First-principles data

| Formula | Symmetry | Theory | Conventional cell volume (8 atoms) [Å³] | Volume per atom [Å³] |
|---|---|---|---|---|
| ZnCN2 | No. 194 | LDA | 81.10 | 10.14 |